## AuAg3In8 (space group Pm-3m)
SevenNet-0 (machine-learned potential) results
volume of the conventional unit cell (Z = 1): 303.8 Å³
volume per atom: 25.31 Å³

## Ba1 Ge1 Ni1 Sn2 (space group #107)
r2SCAN meta-GGA results
volume of the conventional unit cell: 237.0 Å³
number of formula units Z: 2

## In1 S2 Sc1 (space group #160)
DFT (PBEsol) results
volume of the conventional unit cell (hexagonal axes, 12 atoms): 257.9 Å³
volume per atom: 21.49 Å³

## Si3 Ti1 V4 (space group #140)
DFT-LDA results
volume of the conventional unit cell (32 atoms): 406.5 Å³
volume per atom: 12.70 Å³

## In2 Se5 Sr2 (space group #46)
r2SCAN meta-GGA results
volume of the conventional unit cell: 1074 Å³
number of atoms in the cell: 36
volume per atom: 29.84 Å³

## F6 Ni1 Zn2 (space group #162)
r²SCAN+rVV10 results
volume of the conventional unit cell (Z = 1): 98.55 Å³

## Co6 Fe5 Ti1 (space group #10)
MACE-MPA-0 (machine-learned potential) results
volume of the conventional unit cell (12 atoms): 143.3 Å³

## La8 Pt3 Te5 (space group #166)
r2SCAN meta-GGA results
volume of the conventional unit cell (hexagonal axes): 1550 Å³
number of formula units Z: 3
volume per atom: 32.29 Å³

## Hf1 Sb2 Sc1 Ti2 (space group #107)
DFT (PBEsol) results
volume of the conventional unit cell (12 atoms): 238.6 Å³

## C1 Mo2 N2 Nb1 (space group #38)
SevenNet-0 (machine-learned potential) results
volume of the conventional unit cell (12 atoms): 128.0 Å³
volume per atom: 10.66 Å³

## WRu3 (space group Imm2)
DFT (PBEsol) results
volume of the conventional unit cell: 111.3 Å³
number of atoms in the cell: 8
volume per atom: 13.91 Å³

## Fe1 Hf6 In2 (space group #189)
r2SCAN meta-GGA results
volume of the conventional unit cell: 187.7 Å³
number of formula units Z: 1
volume per atom: 20.85 Å³

## ordered Ge₀.₇₅Si₀.₂₅O₂ (space group #47)
r2SCAN meta-GGA results
volume of the conventional unit cell: 107.4 Å³
number of atoms in the cell: 12

## C6 Mo1 Nb2 Ta1 Ti2 (space group #5)
DFT (PBEsol) results
remark: doubtful: it relaxed to a cell whose proportions differ from the given one's by over 8%
volume of the conventional unit cell (24 atoms): 251.5 Å³

## Li1 Lu2 O6 Sb1 (space group #1)
HSE06 hybrid DFT results
volume of the conventional unit cell (20 atoms): 259.4 Å³

## La1 Ni1 Si1 Zn1 (space group #65)
MACE-MPA-0 (machine-learned potential) results
volume of the conventional unit cell: 305.7 Å³
number of atoms in the cell: 16

## As1 Au1 Cs1 (space group #64)
r2SCAN meta-GGA results
volume of the conventional unit cell: 803.3 Å³
number of atoms in the cell: 24

## Li4Cu3CrO8 (space group R-3m)
r²SCAN+U results
volume of the conventional unit cell (hexagonal axes, 48 atoms): 412.8 Å³

## Hf1 Se8 Sn3 (space group #121)
DFT (PBEsol) results
volume of the conventional unit cell: 598.5 Å³
number of atoms in the cell: 24

## rucklidgeite (PbBi₂Te₄) (space group #166)
r²SCAN+rVV10 results
volume of the conventional unit cell (hexagonal axes): 727.0 Å³
number of atoms in the cell: 21
volume per atom: 34.62 Å³

## HgCd2 (space group I4/mmm)
r2SCAN meta-GGA results
volume of the conventional unit cell (6 atoms): 136.9 Å³
volume per atom: 22.82 Å³

## In2 Nb3 Sc1 Ti2 (space group #123)
r²SCAN+rVV10 results
volume of the conventional unit cell: 152.2 Å³
number of atoms in the cell: 8

## Ce2 In2 La1 (space group #44)
DFT (PBEsol) results
volume of the conventional unit cell: 285.8 Å³
number of formula units Z: 2

## C2 Co1 Ir1 Ni4 Zn2 (space group #139)
HSE06 hybrid DFT results
volume of the conventional unit cell: 216.2 Å³
number of atoms in the cell: 20